(112̄0)-oriented ZnIn₄P₄S surface (R3m, no. 160), 6.2 Å slab by WC (remark: doubtful: it includes the strain energy of another functional's geometry) => surface energy per unit area 0.69 J/m²
Rb₂PtCl₆ (Fm3̄m, no. 225), V(Cl) center by r2SCAN+rVV10 with HSE06 band edges => no. of unpaired electrons for defect charge +1 0.00, no. of unpaired electrons for defect charge 0 1, no. of unpaired electrons for defect charge -1 0.00
LaTaN₃ (Cm, no. 8) by r2SCAN meta-GGA (remark: signs depend on the cell's orientation) => e11 3.99 C/m², e12 1.59 C/m², e13 1.34 C/m², e15 0.17 C/m², e24 -0.10 C/m², e26 0.63 C/m²
GeP, O(P) center in a sheet, on 1 of 18 sublattice sites by DFT (PBEsol) => substitutional energy -1.20 eV
Y5GaSe4 (I4/m) by r2SCAN meta-GGA => lightness in the CIE L*a*b* color space 64, CIELAB a* 3, b* 2, CIELAB chroma C* 4
pseudowollastonite-type SrGeO₃, electrons in the conduction band by HSE06 + SOC => largest ratio of power factor to scattering time at 300 K 2.8 ×10¹⁰ W/(m K² s), largest ratio of power factor to scattering time at 600 K 7.6 ×10¹⁰ W/(m K² s), largest ratio of power factor to scattering time at 900 K 14 ×10¹⁰ W/(m K² s)
K2Ni3F8 (P21/c) by r2SCAN+U (remark: the magnetic order is undecided) => highest magnetic moment on any atom 1.74 Bohr magnetons, magnetization 0.38 T, energy of the lowest non-ferromagnetic order relative to the ferromagnetic state 0.0 meV per magnetic atom
Si₃B₄O₁₂ (C2, no. 5) by r2SCAN+rVV10 => crystallographic density Dx 2.51 g/cm3, decomposition energy (negative if stable) 36 meV per atom, energy of cohesion 6.62 eV/atom
PuSi (Pm3̄m, no. 221) by r2SCAN meta-GGA => formation energy from the elements -0.36 eV/atom
CaIrBO₅ (P1̄, no. 2) by r2SCAN meta-GGA => volume dependence of the magnetic moment, ∂ln m/∂ln V 0.91
K₂VO₂(PO₄) (P2₁/c, no. 14) by r2SCAN meta-GGA => energy above the ground-state hull 0.0 meV per atom, energy of cohesion 5.19 eV/atom, crystallographic density Dx 2.63 g/cm3
Sc₂NiAl₈ (P4/mmm, no. 123) by r2SCAN meta-GGA => bulk elastic modulus 101 GPa
Mg3Ni2Ge (Fd-3m) by r2SCAN meta-GGA => minimum Ni–Ge interatomic distance 2.45 angstrom, minimum Mg–Ni interatomic distance 2.72 angstrom
α-BaZn2As2 (Pnma), electrons by r2SCAN + SOC (remark: The undoped crystal's own electrons and holes change the coefficient by 10 μV/K or more up to 10¹⁸ per cm³ at 600 K and up to 10¹⁹ at 900 K, and the second set's often at heavier doping and lower temperature too. Those values hang on the gap, and on giving electrons and holes the same relaxation time. r2SCAN usually makes a gap too narrow. HSE06 gives these bands a gap of 0.72 eV) => Seebeck coefficient α for a doping density of 1e+18/cm³ at 300 K -398 μV/K, Seebeck coefficient α for a doping density of 1e+19/cm³ at 300 K -208 μV/K, Seebeck coefficient α for a doping density of 1e+20/cm³ at 300 K -67 μV/K
Ga3ThBr7 (Cm) by r2SCAN+rVV10 => energy above the ground-state hull 110 meV per atom, energy of cohesion 3.48 eV/atom, crystallographic density Dx 4.44 g/cm3, DFT+SOC formation energy -1.128 eV/atom
SrIr₃ (R3̄m, no. 166) by r2SCAN meta-GGA => NN Ir–Ir separation 2.56 angstrom, minimum Sr–Ir interatomic distance 3.14 angstrom
SrCa₆Mg (Amm2, no. 38) by r2SCAN meta-GGA => bare plasma frequency ωpl 1.80 eV, r.m.s. Fermi speed 3.14 ×10⁵ m/s, ρλ 50.9 ×10⁻¹⁶ Ω m², lowest plasma frequency ωp 1.77 eV, largest principal plasma frequency 1.82 eV, resistivity scaling figure of merit ρλ for the best axis 49.6 ×10⁻¹⁶ Ω m²
FeSi₃ (P2₁/m, no. 11) by r2SCAN meta-GGA => single-crystal elastic constant C46 -13.5 GPa
Sr₂CuIn₃ (Cm, no. 8) by r2SCAN meta-GGA => DOS(EF) 0.60 per eV per atom
Ga₂GeS (I4̄2d, no. 122) by ensemble Monte Carlo (on r2SCAN's valleys corrected by HSE06) => mean electron velocity over the first 50 nm of travel (E = 100 kV/cm) 4.52 10⁷ cm/s, v_drift (electrons, F = 100 kV/cm) 0.90 10⁷ cm/s
Pb₃CGe₂ (P4̄m2, no. 115) by MACE-MPA-0 (machine-learned potential) => bulk elastic modulus 45 GPa
amorphous 76.5HfO₂–23.5Ta₂O₅ (mol%) by r2SCAN+rVV10 (remark: a learned potential made the glass; this method failed its lab check; its conductivities tend to be low) => Allen–Feldman κ at 100 K 0.395 W/(m K), Allen–Feldman κ at 150 K 0.542 W/(m K), Allen–Feldman κ at 200 K 0.656 W/(m K), Allen–Feldman κ at 250 K 0.742 W/(m K), Allen–Feldman κ at 400 K 0.887 W/(m K), Allen–Feldman κ at 500 K 0.934 W/(m K)
K₂LaRuO₆ (Fm3̄m, no. 225) by DFT (PBEsol) => lowest ω_opt(Γ) (< 0 if imaginary) 21.17 cm⁻¹
LaAuO₂ (Immm, no. 71) by r2SCAN meta-GGA => optical dielectric constant 5.31, ionic dielectric constant ε_ion 6.75, index of refraction (n) 2.31, birefringence δ 0.335, R (below Eg) 0.156, electronic part of the polarisability (αel) 10.5 Å³ per formula unit